| formula | space group | theory | result |
|---|---|---|---|
| Hf2ZrTiO8 | I-42m | r2SCAN | unit-cell volume 261.3 Å³; number of atoms in the cell 24 |
| MnS | I-4m2 | r2SCAN | conventional cell volume (Z = 2) 85.18 Å³ |
| omega-phase Ti | - | MEAM (force field) | cell volume (3 atoms) 53.24 Å³ |
| zinc blende MgS | - | optB86b-vdW | volume of the conventional unit cell (Z = 4) 182.2 Å³; volume per atom 22.78 Å³ |
| Hf2TeO6 | No. 15 | r2SCAN+rVV10 | cell volume V (Z = 4) 431.6 Å³; volume per atom 11.99 Å³ |
| Cr2TaWO8 | No. 3 | r2SCAN | unit cell volume (Z = 1) 127.8 Å³ |
| Pt2Si2Sb | No. 194 | r2SCAN | volume of the unit cell 180.3 Å³; number of atoms in the cell 10 |
| double perovskite Sr2CrOsO6 | No. 148 | r2SCAN | unit-cell volume (hexagonal axes) 355.8 Å³; number of atoms in the cell 30; volume per atom 11.86 Å³ |
| half-Heusler TaIrGe | - | PBEsol | unit cell volume 211.6 Å³; number of atoms in the cell 12; volume per atom 17.63 Å³ |
| TlGa2Al3As6 | No. 156 | PBEsol+SOC | volume of the unit cell (Z = 1) 286.3 Å³ |
| HgZn3S2Te2 | No. 1 | PBEsol | unit cell volume 199.7 Å³; number of formula units Z 1 |
| BaCaO2 | No. 166 | PBEsol | cell volume (hexagonal axes) 291.9 Å³; number of formula units Z 3; volume per atom 24.32 Å³ |
| ordered MgTe0.5Se0.5 | No. 115 | r2SCAN+rVV10 | conventional cell volume (4 atoms) 118.1 Å³; volume per atom 29.53 Å³ |
| Rb2Mn3F6 | R-3m | r2SCAN+U | cell volume V (hexagonal axes, 33 atoms) 972.8 Å³ |
| ScAg3 | No. 223 | r2SCAN | conventional cell volume (Z = 2) 145.4 Å³ |
| Ti3NbAl6Pt6 | No. 25 | PET-OMAD-S (machine-learned potential) | volume of the unit cell (Z = 1) 242.5 Å³; volume per atom 15.16 Å³ |